Computed values

PBE run on wurtzite aluminium phosphide (P6_3mc) finished: unit-cell volume (4 atoms) = 83.54 Å³
PET-OMat-S (machine-learned potential) run on NiCuP2 (P-3m1) finished: unit cell volume (Z = 1) = 54.08 Å³, volume per atom = 13.52 Å³
r2SCAN run on Sb2Os2O7 (Fd-3m) finished: unit cell volume (88 atoms) = 1053 Å³
PBE run on SrNbRu2Si2 (P4mm) finished: unit cell volume = 120.5 Å³, number of formula units Z = 1, volume per atom = 20.09 Å³
LAK run on Mg4TeS3 (Cm) finished: volume of the unit cell = 405.0 Å³, number of formula units Z = 2
PBEsol run on Hf2TaNb3C4 (C2) finished: volume of the conventional unit cell = 271.3 Å³, number of formula units Z = 2
PBE run on RuNbN2 (P3m1) finished: unit cell volume = 50.40 Å³, number of atoms in the cell = 4
r2SCAN run on Hf4TiN5 (I4/mmm) finished: unit-cell volume = 223.5 Å³, number of formula units Z = 2
PBEsol run on Rb2MgAlGe2 (P-4m2) finished: volume of the conventional unit cell (Z = 1) = 170.5 Å³, volume per atom = 28.41 Å³
rVV10 run on HfZrPtTe6 (P3m1) finished: volume of the unit cell (9 atoms) = 270.0 Å³
PBEsol run on Al2In2NPAs2 (Pmm2) finished: cell volume V = 166.8 Å³, number of atoms in the cell = 8
r2SCAN run on Sr2CoTaO6 (Fm-3m) finished: unit cell volume (Z = 4) = 470.7 Å³
r2SCAN+U run on Y2Cu2O5 (P4_2/m) finished: conventional cell volume = 213.5 Å³, number of formula units Z = 2
r2SCAN run on ordered Mg0.25Zn0.75Se0.75Te0.25 (R3m) finished: unit cell volume (hexagonal axes, 24 atoms) = 602.7 Å³, volume per atom = 25.11 Å³
PBEsol run on Ru8Si (I4/mmm) finished: conventional cell volume (Z = 2) = 239.6 Å³, volume per atom = 13.31 Å³
r2SCAN run on Yb4MgPd (F-43m) finished: unit cell volume (Z = 16) = 2744 Å³
LAK run on B2 ZrRu (Pm-3m) finished: unit-cell volume = 36.24 Å³, number of formula units Z = 1
SevenNet-0 (machine-learned potential) run on Sr2MnO3 (Immm) finished: volume of the conventional unit cell (Z = 2) = 188.3 Å³
r2SCAN run on Ba3InO5 (I4/mcm) finished: unit cell volume (Z = 4) = 657.0 Å³
r2SCAN+U run on Ca5Mn4O10 (P-1) finished: volume of the conventional unit cell = 246.6 Å³, number of formula units Z = 1
LDA run on Mg2Zn5O7 (R3m) finished: unit-cell volume (hexagonal axes) = 486.3 Å³, number of formula units Z = 3, volume per atom = 11.58 Å³
r2SCAN+D3(BJ) run on SrGa2O4 (P21) finished: unit cell volume = 399.4 Å³, number of formula units Z = 4
r2SCAN run on PdU2S4 (Fdd2) finished: unit-cell volume = 1207 Å³, number of formula units Z = 8, volume per atom = 21.55 Å³
r2SCAN+SOC run on HfTiSi2 (Amm2) finished: cell volume = 127.1 Å³, number of atoms in the cell = 8